Computed values

- tetragonal Ge2HfNbO6 (P4/mmm): MACE-MPA-0 (machine-learned potential) conventional cell volume (Z = 1) 136.9 Å³, volume per atom 13.69 Å³
- rhombohedral TiTaN2 (R3m): DFT-r2SCAN conventional cell volume (hexagonal axes, Z = 3) 122.3 Å³, volume per atom 10.19 Å³
- Ba4NiAu (C2/m): DFT-HSE06 conventional cell volume (12 atoms) 575.0 Å³
- monoclinic C4H12AuN2O6 (C2/c): rVV10 conventional cell volume (100 atoms) 868.5 Å³
- orthorhombic MgCd3HgTe5 (Imm2): DFT-PBE conventional cell volume 720.0 Å³, number of formula units Z 2, volume per atom 36.00 Å³
- tetragonal NbCo3Zn2 (P4/mmm): DFT-PBEsol conventional cell volume (6 atoms) 73.30 Å³, volume per atom 12.22 Å³
- cubic pyrochlore calcium pyrotantalate: r2SCAN+D3(BJ)-ATM conventional cell volume (Z = 8) 1129 Å³
- monoclinic zinc tantalate (ZnTa2O6) (C2): MACE-MPA-0 (machine-learned potential) conventional cell volume (Z = 2) 232.1 Å³
- monoclinic Ba2Mo3O8 (C2/m): DFT-r2SCAN conventional cell volume 407.2 Å³, number of formula units Z 2
- orthorhombic Ti2NiZn (Pmma): DFT-r2SCAN conventional cell volume (8 atoms) 115.5 Å³
- orthorhombic WCrGe2Si2 (Amm2): DFT (LDA) conventional cell volume 157.9 Å³, number of atoms in the cell 12
- tetragonal Hf4Rh3Zn (I4/mmm): DFT-r2SCAN conventional cell volume (16 atoms) 281.6 Å³, volume per atom 17.60 Å³
- orthorhombic LiGeO2F (Pnma): r2SCAN+rVV10 conventional cell volume (Z = 12) 524.4 Å³
- orthorhombic Nb2WMoS8 (Pmm2): PBE+D3(BJ) conventional cell volume 216.5 Å³, number of formula units Z 1
- cubic Zn4SiGeO8 (F-43m): DFT-PBEsol conventional cell volume 559.9 Å³, number of formula units Z 4
- monoclinic Sb2In2Se3Te3 (Pm): DFT (LDA) (remark: doubtful: it relaxed to a cell whose proportions differ from the given one's by over 8%) conventional cell volume 593.4 Å³, number of formula units Z 2